Calculated properties

r2SCAN meta-GGA gives MgCdTe2 (R3m) a D_calc of 4.71 g/cm3, an energy relative to competing phases of 2 meV atom⁻¹ and a cohesive energy (E_coh) of 2.64 eV per atom. r2SCAN meta-GGA gives the Na-Li-Pd compound NaLiPd₂ (P6̄m2, #187) a D_calc of 6.56 g/cm3, an energy relative to competing phases of 63 meV atom⁻¹, a cohesive energy (E_coh) of 2.94 eV per atom and a DOS(EF) of 0.29 per eV per atom. r2SCAN meta-GGA predicts that the vanadium chromium aluminum carbide V₃Cr₂Al₂C₃ (R3̄m, #166) (no spin) has a D_calc of 5.29 g/cm3, a cohesive energy (E_coh) of 5.48 eV per atom and a DOS(EF) of 0.70 per eV per atom. r2SCAN meta-GGA predicts that BaHg2In (Fm-3m) has a D_calc of 9.23 g/cm3, an energy relative to competing phases of 42 meV atom⁻¹, a cohesive energy (E_coh) of 1.83 eV per atom and a DOS(EF) of 0.50 per eV per atom. DFT (PBEsol) predicts that the thallium yttrium sulfide TlYS₂ (R3̄m, #166) has a D_calc of 5.925 g/cm3, a mean nearest-neighbor separation of 2.839 Å, an a-axis length of 3.961 Å, a c of 22.11 Å and a mean distance d_avg of the 6 nearest atoms from the Tl site of 3.173 Å. When TlYS2 (R-3m) is measured, a = 4.04, c = 22.47 Å (alpha-NaFeO2 type). r2SCAN meta-GGA gives the Gd-Mg-Pd compound GdMgPd₂ (Fm3̄m, #225) a D_calc of 8.48 g/cm3, an energy relative to competing phases of 52 meV atom⁻¹, a cohesive energy (E_coh) of 4.21 eV per atom and a DOS(EF) of 0.50 per eV per atom. r²SCAN+rVV10 predicts that the magnesium mercury oxide MgHgO₂ (P6₃/mmc, #194) has a D_calc of 8.12 g/cm3, an energy relative to competing phases of 1 meV atom⁻¹ and a cohesive energy (E_coh) of 3.80 eV per atom. r²SCAN+rVV10 predicts that wurtzite-derived Mg₂PN₃ has a D_calc of 3.14 g/cm3, an energy relative to competing phases of -247 meV atom⁻¹ and a cohesive energy (E_coh) of 4.77 eV per atom. r2SCAN meta-GGA gives LuZnGe (P63/mmc) a D_calc of 9.13 g/cm3, an energy relative to competing phases of -45 meV atom⁻¹, a cohesive energy (E_coh) of 3.89 eV per atom and a DOS(EF) of 0.14 per eV per atom. r2SCAN meta-GGA gives the rubidium tungsten oxide Rb₄WO₅ (Cm, #8) a D_calc of 4.50 g/cm3, an energy relative to competing phases of 52 meV atom⁻¹ and a cohesive energy (E_coh) of 4.54 eV per atom. DFT (PBEsol) predicts that the scandium zirconium telluride ScZrTe₂ (P6̄m2, #187) has a D_calc of 6.83 g/cm3 and a DOS(EF) of 0.82 per eV per atom. r²SCAN+rVV10 gives the La-Ga compound La₃Ga (Pm3̄m, #221) a D_calc of 6.88 g/cm3, a cohesive energy (E_coh) of 4.25 eV per atom and a DOS(EF) of 1.40 per eV per atom.